Task: estimate the r2SCAN+rVV10 shifted to the HSE06 gap result for C<sub>15</sub>H<sub>19</sub>BBr<sub>2</sub>Fe [P-1].
Answer: refractive index at 33° from [001] at a wavelength of 589 nm 1.78, RI at 589 nm (vibration direction 39° from b) 1.80 and refractive index for 589 nm light polarised at an angle of 16° to the a-axis 1.90

Measurements on BeO (P63mc) find a refractive index of 1.728 (single crystal, at 450 nm, in the basal plane) and a refractive index of 1.724 (single crystal, along c, long-wavelength electronic limit n_inf, extrapolated).
Task: estimate the r2SCAN shifted to the HSE06 gap result for beryllia [P6<sub>3</sub>/m].
Answer: index of refraction at 589 nm for light polarized perpendicular to the c-axis 1.60 and refractive index for 589 nm light polarised parallel to the c-axis 1.61

Q: What does r2SCAN shifted to the HSE06 gap give for Na<sub>3</sub>Cr<sub>3</sub>SiSe<sub>8</sub> [R-3m]?
A: The index of refraction at 589 nm for light polarized perpendicular to the c-axis is 3.66 and the refractive index for 589 nm light polarised parallel to the c-axis is 2.90.

Task: estimate the r2SCAN shifted to the HSE06 gap result for Na<sub>3</sub>Ca<sub>2</sub>OsO<sub>6</sub> [C2/m].
Answer: refractive index n for 589 nm light polarised almost normal to the a–b plane 1.96, refractive index for 589 nm light polarised at an angle of 3° to the a-axis 2.01 and index of refraction along b at a wavelength of 589 nm 2.01

Task: estimate the r2SCAN shifted to the HSE06 gap result for Ba<sub>2</sub>LaBiO<sub>6</sub> [I4/m].
Answer: index of refraction at 589 nm for light polarized perpendicular to the c-axis 2.08 and refractive index for 589 nm light polarised parallel to the c-axis 2.12

Q: What does r2SCAN shifted to the HSE06 gap give for Rb<sub>2</sub>AgSc<sub>3</sub>F<sub>12</sub> [R-3m]?
A: The index of refraction at 589 nm for light polarized perpendicular to the c-axis is 1.45 and the refractive index for 589 nm light polarised parallel to the c-axis is 1.50.

Q: What does r2SCAN shifted to the HSE06 gap give for Na<sub>2</sub>TiV<sub>2</sub>Se<sub>6</sub> [P-1]?
A: The refractive index for 589 nm light polarised at an angle of 21° to the a-axis is 2.39, the refractive index at 16° from [001] at a wavelength of 589 nm is 2.86 and the RI at 589 nm (vibration direction 21° from b) is 2.80.

Task: estimate the r2SCAN shifted to the HSE06 gap result for Y<sub>2</sub>ScInS<sub>6</sub> [R3].
Answer: index of refraction at 589 nm for light polarized perpendicular to the c-axis 2.69 and refractive index for 589 nm light polarised parallel to the c-axis 2.68

Q: What does r2SCAN shifted to the HSE06 gap give for Al<sub>7</sub>BN<sub>8</sub> [Cm]?
A: The n(589 nm, E ⊥ ab) is 2.05, the index of refraction along b at a wavelength of 589 nm is 2.05 and the refractive index n<sub>a</sub> at 589 nm is 2.08.

Task: estimate the r2SCAN+U shifted to the HSE06 gap result for Mn<sub>2</sub>Cr(PO<sub>4</sub>)<sub>3</sub> [C2/c].
Answer: refractive index n for 589 nm light polarised almost normal to the a–b plane 1.93, index of refraction along b at a wavelength of 589 nm 1.97 and refractive index for 589 nm light polarised at an angle of 3° to the a-axis 2.00

Q: What does r2SCAN shifted to the HSE06 gap give for Mo1 O8 Ti1 Y2 [I-4, tetragonal]?
A: The index of refraction at 589 nm for light polarized perpendicular to the c-axis is 2.25 and the refractive index for 589 nm light polarised parallel to the c-axis is 2.14.

Q: What does r2SCAN+rVV10 shifted to the HSE06 gap give for Cs2Rb2KCuSb2 [R-3m]?
A: The index of refraction at 589 nm for light polarized perpendicular to the c-axis is 3.18 and the refractive index for 589 nm light polarised parallel to the c-axis is 4.12.

Q: What does r2SCAN shifted to the HSE06 gap give for Li<sub>2</sub>S<sub>5</sub>O<sub>16</sub> [C2/c]?
A: The refractive index n at 589 nm for polarisation normal to (100) is 1.59, the index of refraction along b at a wavelength of 589 nm is 1.60 and the refractive index for 589 nm light polarised parallel to the c-axis is 1.60.

Q: What does r2SCAN shifted to the HSE06 gap give for BaYScO4 [Pnma]?
A: The refractive index n<sub>a</sub> at 589 nm is 2.01, the index of refraction along b at a wavelength of 589 nm is 2.00 and the refractive index for 589 nm light polarised parallel to the c-axis is 2.01.

Task: estimate the r2SCAN+rVV10 shifted to the HSE06 gap result for Rb2Pu2HfS6 [C2/m].
Answer: refractive index n for 589 nm light polarised almost normal to the a–b plane 2.09, refractive index for 589 nm light polarised at an angle of 23° to the a-axis 2.43 and RI at 589 nm (vibration direction 23° from b) 2.50

Q: What does r2SCAN shifted to the HSE06 gap give for Ba<sub>2</sub>BiGa<sub>11</sub>O<sub>20</sub> [Cm]?
A: The index of refraction along b at a wavelength of 589 nm is 1.87, the refractive index for 589 nm light polarised at an angle of 23° to the a-axis is 1.87 and the refractive index at 41° from [001] at a wavelength of 589 nm is 1.89.

Task: estimate the r2SCAN+rVV10 shifted to the HSE06 gap result for C<sub>20</sub>H<sub>10</sub>Br<sub>2</sub>N<sub>2</sub> [C2/c].
Answer: refractive index for 589 nm light polarised at an angle of 27° to the a-axis 1.60, refractive index at 21° from [001] at a wavelength of 589 nm 2.31 and index of refraction along b at a wavelength of 589 nm 2.77

Task: estimate the r2SCAN+rVV10 shifted to the HSE06 gap result for FrZnCmS<sub>3</sub> [Cmcm].
Answer: refractive index n<sub>a</sub> at 589 nm 2.36, index of refraction along b at a wavelength of 589 nm 2.22 and refractive index for 589 nm light polarised parallel to the c-axis 2.36

Task: estimate the r2SCAN+rVV10 shifted to the HSE06 gap result for Sc3 Se8 Tl3 U1 [R-3m, rhombohedral].
Answer: index of refraction at 589 nm for light polarized perpendicular to the c-axis 3.17 and refractive index for 589 nm light polarised parallel to the c-axis 3.05

Q: What does r2SCAN shifted to the HSE06 gap give for CaMgSnO<sub>4</sub> [Imma]?
A: The refractive index n<sub>a</sub> at 589 nm is 1.79, the index of refraction along b at a wavelength of 589 nm is 1.85 and the refractive index for 589 nm light polarised parallel to the c-axis is 1.84.

Task: estimate the r2SCAN shifted to the HSE06 gap + spin-orbit coupling result for LaBi<sub>2</sub>O<sub>4</sub>I [P4/mmm].
Answer: index of refraction at 589 nm for light polarized perpendicular to the c-axis 2.91 and refractive index for 589 nm light polarised parallel to the c-axis 2.57

Task: estimate the r2SCAN shifted to the HSE06 gap + spin-orbit coupling result for HgGaAlTe<sub>4</sub> [I-4].
Answer: index of refraction at 589 nm for light polarized perpendicular to the c-axis 3.64 and refractive index for 589 nm light polarised parallel to the c-axis 3.59

Task: estimate the r2SCAN+U shifted to the HSE06 gap result for CeMoBO<sub>6</sub> [P2<sub>1</sub>/c].
Answer: index of refraction along b at a wavelength of 589 nm 2.02, n(589 nm, E ⊥ ab) 2.03 and refractive index n<sub>a</sub> at 589 nm 2.04

Task: estimate the r2SCAN shifted to the HSE06 gap + spin-orbit coupling result for Bi<sub>6</sub>ZrO<sub>8</sub>(PO<sub>4</sub>)<sub>2</sub> [C2].
Answer: refractive index for 589 nm light polarised at an angle of 9° to the a-axis 2.18, index of refraction along b at a wavelength of 589 nm 2.26 and refractive index n for 589 nm light polarised almost normal to the a–b plane 2.30

Task: estimate the r2SCAN+rVV10 shifted to the HSE06 gap result for Li<sub>2</sub>ScNpCl<sub>8</sub> [P2/m].
Answer: refractive index for 589 nm light polarised at an angle of 37° to the a-axis 1.79, refractive index at 39° from [001] at a wavelength of 589 nm 1.87 and index of refraction along b at a wavelength of 589 nm 1.95

Q: What does r2SCAN+U shifted to the HSE06 gap give for Fe<sub>3</sub>OF<sub>5</sub> [P2<sub>1</sub>]?
A: The refractive index at 28° from [001] at a wavelength of 589 nm is 1.74, the index of refraction along b at a wavelength of 589 nm is 1.78 and the refractive index for 589 nm light polarised at an angle of 29° to the a-axis is 2.05.

Task: estimate the r2SCAN shifted to the HSE06 gap result for FrAl2F7 [P2/m].
Answer: refractive index for 589 nm light polarised at an angle of 47° to the a-axis 1.42, refractive index at 32° from [001] at a wavelength of 589 nm 1.43 and index of refraction along b at a wavelength of 589 nm 1.44

Q: What does r2SCAN shifted to the HSE06 gap + spin-orbit coupling give for Cs<sub>5</sub>AgBi<sub>2</sub> [R-3m]?
A: The index of refraction at 589 nm for light polarized perpendicular to the c-axis is 3.17 and the refractive index for 589 nm light polarised parallel to the c-axis is 3.62.

Task: estimate the r2SCAN+rVV10 shifted to the HSE06 gap result for lithium bisulfate [P2<sub>1</sub>/c].
Answer: refractive index for 589 nm light polarised at an angle of 14° to the a-axis 1.51, refractive index at 11° from [001] at a wavelength of 589 nm 1.54 and index of refraction along b at a wavelength of 589 nm 1.57

Task: estimate the r2SCAN+U shifted to the HSE06 gap result for Na<sub>2</sub>Mn<sub>3</sub>O<sub>7</sub> [P-1].
Answer: refractive index for 589 nm light polarised at an angle of 34° to the a-axis 2.03, RI at 589 nm (vibration direction 55° from b) 2.36 and refractive index at 14° from [001] at a wavelength of 589 nm 2.36

Task: estimate the r2SCAN+rVV10 shifted to the HSE06 gap result for C16H10N4O2 [P-1].
Answer: refractive index at 55° from [001] at a wavelength of 589 nm 1.77, refractive index for 589 nm light polarised at an angle of 31° to the a-axis 1.89 and RI at 589 nm (vibration direction 29° from b) 2.14

Task: estimate the r2SCAN shifted to the HSE06 gap result for NaBaNdSi3O9 [P212121].
Answer: refractive index n<sub>a</sub> at 589 nm 1.70, index of refraction along b at a wavelength of 589 nm 1.68 and refractive index for 589 nm light polarised parallel to the c-axis 1.69